Simulation summary

Re4GdSi2 (Pnnm) by r2SCAN meta-GGA => vibrational entropy (50 K) 16.8 J/(mol K), vibrational entropy (100 K) 64.4 J/(mol K), vibrational entropy (200 K) 147.7 J/(mol K), vibrational entropy (298 K) 207.2 J/(mol K), vibrational entropy (600 K) 322.7 J/(mol K), vibrational entropy (1000 K) 410.2 J/(mol K)
ScAgF4 (P21/c) by r2SCAN meta-GGA => vibrational entropy (50 K) 30.6 J/(mol K), vibrational entropy (100 K) 70.2 J/(mol K), vibrational entropy (200 K) 136.8 J/(mol K), vibrational entropy (298 K) 185.4 J/(mol K), vibrational entropy (600 K) 282.6 J/(mol K), vibrational entropy (1000 K) 357.0 J/(mol K)
NaHoP2O7 (P21/c) by r2SCAN meta-GGA => vibrational entropy (50 K) 18 J/(mol K), vibrational entropy (100 K) 60 J/(mol K), vibrational entropy (200 K) 141 J/(mol K), vibrational entropy (298 K) 208 J/(mol K), vibrational entropy (600 K) 356 J/(mol K), vibrational entropy (1000 K) 484 J/(mol K)
IrMgCa (P-62m) by r2SCAN meta-GGA => energy above hull 70 meV/atom, cohesive energy 3.99 eV/atom, states at Fermi level 0.44 per eV per atom, unenhanced Sommerfeld coefficient 3.12 mJ/(mol K²), density 6.90 g/cm³, formation energy with spin-orbit coupling -0.313 eV/atom
RhNa3H6 (Pnma) by r2SCAN meta-GGA => vibrational entropy (50 K) 16 J/(mol K), vibrational entropy (100 K) 53 J/(mol K), vibrational entropy (200 K) 118 J/(mol K), vibrational entropy (298 K) 167 J/(mol K), vibrational entropy (600 K) 282 J/(mol K), vibrational entropy (1000 K) 388 J/(mol K)
Al3GaCo4 (Pmmm) by PBEsol+DMFT => electronic heat capacity coefficient γ 9.800 mJ/(mol K²)
hexagonal Mn5Si3 (P63/mcm) by r2SCAN meta-GGA => energy above hull 0.0 meV/atom, cohesive energy 4.15 eV/atom, states at Fermi level 0.35 per eV per atom, unenhanced Sommerfeld coefficient 6.64 mJ/(mol K²), density 5.89 g/cm³; vs expt.: density = 6.02 g/cm³ (hexagonal, theoretical density)
jeremejevite (Al6B5O15F3) by r2SCAN meta-GGA => isochoric heat capacity (50 K) 14 J/(mol K), isochoric heat capacity (100 K) 90 J/(mol K), isochoric heat capacity (200 K) 281 J/(mol K), isochoric heat capacity (298 K) 415 J/(mol K), isochoric heat capacity (600 K) 600 J/(mol K), isochoric heat capacity (1000 K) 670 J/(mol K)
Ga2Ir (Fm-3m) by r2SCAN meta-GGA => lowest optical phonon at the zone centre (negative if imaginary) 168.7 cm⁻¹, mean linear thermal expansion coefficient at 300 K 8.123 10⁻⁶/K, mean Grüneisen parameter at 300 K 1.587, heat capacity at constant pressure at 300 K 73.32 J/(mol K), entropy at 298.15 K 114.45 J/(mol K)
Ti6Ni7Ga16 (Fm-3m) by r2SCAN meta-GGA => energy above hull 36 meV/atom, cohesive energy 4.11 eV/atom, states at Fermi level 0.30 per eV per atom, unenhanced Sommerfeld coefficient 20.9 mJ/(mol K²), density 7.41 g/cm³
Al6Pt5Sr3 (Pmmn) by r2SCAN meta-GGA => energy above hull 57 meV/atom, cohesive energy 4.91 eV/atom, states at Fermi level 0.48 per eV per atom, unenhanced Sommerfeld coefficient 15.7 mJ/(mol K²), density 8.05 g/cm³, formation energy with spin-orbit coupling -0.943 eV/atom
AlIn4S6 (Cc) by r2SCAN+rVV10 => energy above hull 106 meV/atom, cohesive energy 3.72 eV/atom, states at Fermi level 0.15 per eV per atom, unenhanced Sommerfeld coefficient 3.8 mJ/(mol K²), density 4.05 g/cm³
SbAs3 (Pmmn) by r2SCAN meta-GGA => cohesive energy 2.75 eV/atom, states at Fermi level 0.07 per eV per atom, unenhanced Sommerfeld coefficient 0.64 mJ/(mol K²), density 5.89 g/cm³, formation energy with spin-orbit coupling 0.039 eV/atom
AlIn2Ag4 (Cm) by r2SCAN meta-GGA => energy above hull 84 meV/atom, cohesive energy 2.82 eV/atom, states at Fermi level 0.29 per eV per atom, unenhanced Sommerfeld coefficient 4.83 mJ/(mol K²), density 8.65 g/cm³
Pu7O12 (R-3) by r2SCAN+U => energy above hull 3 meV/atom, states at Fermi level 0.83 per eV per atom, unenhanced Sommerfeld coefficient 37.0 mJ/(mol K²), density 10.92 g/cm³, states at Fermi level with spin-orbit coupling 0.83 per eV per atom
PtBa2Ge3 (Fmmm) by r2SCAN meta-GGA => energy above hull 21 meV/atom, cohesive energy 4.37 eV/atom, states at Fermi level 0.49 per eV per atom, unenhanced Sommerfeld coefficient 6.90 mJ/(mol K²), density 7.00 g/cm³, formation energy with spin-orbit coupling -0.795 eV/atom
In5As3S3 (Pmm2) by r2SCAN+rVV10 => isochoric heat capacity (50 K) 98 J/(mol K), isochoric heat capacity (100 K) 174 J/(mol K), isochoric heat capacity (200 K) 238 J/(mol K), isochoric heat capacity (298 K) 256 J/(mol K), isochoric heat capacity (600 K) 270 J/(mol K), isochoric heat capacity (1000 K) 273 J/(mol K)
AlCs3O3 (P21/c) by r2SCAN meta-GGA => isochoric heat capacity (50 K) 67.2 J/(mol K), isochoric heat capacity (100 K) 98.7 J/(mol K), isochoric heat capacity (200 K) 130.9 J/(mol K), isochoric heat capacity (298 K) 147.7 J/(mol K), isochoric heat capacity (600 K) 165.9 J/(mol K), isochoric heat capacity (1000 K) 171.5 J/(mol K)
Ni5IrZn2 (P-1) by r2SCAN meta-GGA => energy above hull 41 meV/atom, cohesive energy 4.26 eV/atom, states at Fermi level 0.74 per eV per atom, unenhanced Sommerfeld coefficient 13.92 mJ/(mol K²), density 11.01 g/cm³, formation energy with spin-orbit coupling -0.092 eV/atom
Mo3SnSiN5 (P-1) by PET-MAD, harmonic, on a structure that the potential relaxed and DFT didn't => ratio of the lowest phonon gap's upper edge to its lower (1 if there is no gap) by a learned potential 1.04, zero-point energy by a learned potential 76.6 meV per atom, vibrational entropy at 298 K by a learned potential 177 J/(mol K)
Co2N (Pnnm), +2.4% biaxial strain in the (001) plane, other dimensions held by PBEsol+DMFT => electronic heat capacity coefficient γ 16.767 mJ/(mol K²)
Ag2IrSc3 (Cmmm) by r2SCAN meta-GGA => energy above hull 9 meV/atom, cohesive energy 4.72 eV/atom, states at Fermi level 0.59 per eV per atom, unenhanced Sommerfeld coefficient 8.40 mJ/(mol K²), density 8.02 g/cm³, formation energy with spin-orbit coupling -0.564 eV/atom
Ir3PuB2 (P6/mmm) by r2SCAN meta-GGA => energy above hull 0.0 meV/atom, cohesive energy 6.84 eV/atom, states at Fermi level 0.32 per eV per atom, unenhanced Sommerfeld coefficient 4.56 mJ/(mol K²), density 17.3 g/cm³, formation energy with spin-orbit coupling -0.649 eV/atom
NbIrSn (F-43m) by PET-OMAD-S (machine-learned potential) => lowest optical phonon at the zone centre (negative if imaginary) 190.1 cm⁻¹, mean linear thermal expansion coefficient at 300 K 7.157 10⁻⁶/K, mean Grüneisen parameter at 300 K 1.939, heat capacity at constant pressure at 300 K 71.73 J/(mol K), entropy at 298.15 K 101.61 J/(mol K)